Simulation summary

When MgMn2Pt9 (P4/mmm, No. 123) is calculated with r2SCAN + spin-orbit coupling, the magnetocrystalline anisotropy constant is -1.90 MJ/m³.

When VCr3Ga2C2 (P3m1, No. 156) is calculated with r2SCAN + spin-orbit coupling, the magnetocrystalline anisotropy constant is 0.22 MJ/m³ and the magnetic anisotropy energy (MAE) is 0.042 meV per magnetic atom.

When α-NaFeO2 is calculated with r2SCAN + spin-orbit coupling, the magnetocrystalline anisotropy constant is -1.35 MJ/m³ and the magnetic anisotropy energy (MAE) is -0.36 meV per magnetic atom.

We ran r2SCAN + spin-orbit coupling on Na3InCr2Se6 (C2/m, No. 12) and found that its magnetocrystalline anisotropy constant is 0.0060 MJ/m³, its magnetic anisotropy energy (MAE) is 0.0049 meV per magnetic atom and its spin-only magnetisation is 0.27 T.

When Rh2CrGa (I4/mmm, No. 139) is calculated with r2SCAN + spin-orbit coupling, the magnetocrystalline anisotropy constant is 0.90 MJ/m³ and the magnetic anisotropy energy (MAE) is 0.30 meV per magnetic atom.

When Na2MnScSe4 (P2/m) is calculated with r2SCAN + spin-orbit coupling, the magnetocrystalline anisotropy constant is 0.63 MJ/m³, the magnetic anisotropy energy (MAE) is 0.70 meV per magnetic atom, the μ₀H_a is 6.0 T, the magnetic hardness parameter is 3.40, the theoretical limit of the magnetic energy product (BH)_max is 14 kJ/m³ and the spin-only magnetisation is 0.26 T.

We ran r2SCAN + spin-orbit coupling on Nb2Co3Ir (P6_3/mmc, No. 194) and found that its magnetocrystalline anisotropy constant is -7.12 MJ/m³ and its magnetic anisotropy energy (MAE) is -1.2 meV per magnetic atom.

We ran r2SCAN + spin-orbit coupling on TiV2Se4S2 (P3m1, No. 156) and found that its magnetocrystalline anisotropy constant is -0.60 MJ/m³, its magnetic anisotropy energy (MAE) is -0.35 meV per magnetic atom and its spin-only magnetisation is 0.12 T.

We ran r2SCAN + spin-orbit coupling on Ta4MnNi (I422, No. 97) and found that its magnetocrystalline anisotropy constant is -7.75 MJ/m³, its magnetic anisotropy energy (MAE) is -4.6 meV per magnetic atom and its spin-only magnetisation is 0.17 T.

When CuMnTeSe (R3m, No. 160) is calculated with r2SCAN + spin-orbit coupling, the magnetocrystalline anisotropy constant is 0.78 MJ/m³ and the magnetic anisotropy energy (MAE) is 0.48 meV per magnetic atom.

When MgZn2MnS4 (I-42m, No. 121) is calculated with r2SCAN + spin-orbit coupling, the magnetocrystalline anisotropy constant is 0.025 MJ/m³ and the magnetic anisotropy energy (MAE) is 0.026 meV per magnetic atom.

When Ru2CrAl (P4/mmm, No. 123) is calculated with r2SCAN + spin-orbit coupling, the magnetocrystalline anisotropy constant is 1.58 MJ/m³ and the magnetic anisotropy energy (MAE) is 0.52 meV per magnetic atom.

We ran r2SCAN + spin-orbit coupling on FrFe(SO4)2 (P-3, No. 147) and found that its magnetocrystalline anisotropy constant is 0.048 MJ/m³ and its magnetic anisotropy energy (MAE) is 0.058 meV per magnetic atom.

When Fe2Pd9In (P4/mmm, No. 123) is calculated with r2SCAN + spin-orbit coupling, the magnetocrystalline anisotropy constant is -0.29 MJ/m³, the magnetic anisotropy energy (MAE) is -0.16 meV per magnetic atom and the spin-only magnetisation is 0.58 T.

We ran r2SCAN + spin-orbit coupling on CaTi2O4-type MgCr2O4 and found that its magnetocrystalline anisotropy constant is 0.12 MJ/m³ and its magnetic anisotropy energy (MAE) is 0.024 meV per magnetic atom.

When Ni4Rh3Ir (C2/m, No. 12) is calculated with r2SCAN + spin-orbit coupling, the magnetocrystalline anisotropy constant is 11.8 MJ/m³, the magnetic anisotropy energy (MAE) is 0.92 meV per magnetic atom, the μ₀H_a is 36 T, the magnetic hardness parameter is 4.74, the theoretical limit of the magnetic energy product (BH)_max is 131 kJ/m³ and the spin-only magnetisation is 0.81 T.

When HfCo (Cmcm, No. 63) is calculated with r2SCAN + spin-orbit coupling, the magnetocrystalline anisotropy constant is 1.40 MJ/m³ and the magnetic anisotropy energy (MAE) is 0.28 meV per magnetic atom.

When Ni5Zn (Cmmm, No. 65) is calculated with r2SCAN + spin-orbit coupling, the magnetocrystalline anisotropy constant is 0.15 MJ/m³, the magnetic anisotropy energy (MAE) is 0.013 meV per magnetic atom, the μ₀H_a is 0.78 T, the magnetic hardness parameter is 0.88, the theoretical limit of the magnetic energy product (BH)_max is 50 kJ/m³ and the spin-only magnetisation is 0.50 T.

We ran r2SCAN + spin-orbit coupling on Mn2CoB2 (Cmmm, No. 65) and found that its magnetocrystalline anisotropy constant is 1.13 MJ/m³, its magnetic anisotropy energy (MAE) is 0.11 meV per magnetic atom, its μ₀H_a is 1.6 T, its magnetic hardness parameter is 0.68, its theoretical limit of the magnetic energy product (BH)_max is 617 kJ/m³ and its spin-only magnetisation is 1.76 T.

We ran r2SCAN + spin-orbit coupling on MgMn4O8 (P-1, No. 2) and found that its magnetocrystalline anisotropy constant is 1.05 MJ/m³ and its magnetic anisotropy energy (MAE) is 0.24 meV per magnetic atom.

When CoNiRh (I4mm) is calculated with r2SCAN + spin-orbit coupling, the magnetocrystalline anisotropy constant is 1.40 MJ/m³, the magnetic anisotropy energy (MAE) is 0.16 meV per magnetic atom, the μ₀H_a is 2.9 T, the magnetic hardness parameter is 1.10, the theoretical limit of the magnetic energy product (BH)_max is 287 kJ/m³ and the spin-only magnetisation is 1.20 T.

When CaNi5 (Imma, No. 74) is calculated with r2SCAN + spin-orbit coupling, the magnetocrystalline anisotropy constant is 1.07 MJ/m³, the magnetic anisotropy energy (MAE) is 0.11 meV per magnetic atom, the μ₀H_a is 7.2 T, the magnetic hardness parameter is 3.10, the theoretical limit of the magnetic energy product (BH)_max is 28 kJ/m³ and the spin-only magnetisation is 0.37 T.

We ran r2SCAN + spin-orbit coupling on ZrMn2C2 (P-3m1) and found that its magnetocrystalline anisotropy constant is -1.06 MJ/m³ and its magnetic anisotropy energy (MAE) is -0.18 meV per magnetic atom.

When V2CoNi (P4/mmm) is calculated with r2SCAN + spin-orbit coupling, the magnetocrystalline anisotropy constant is 0.22 MJ/m³ and the magnetic anisotropy energy (MAE) is 0.064 meV per magnetic atom.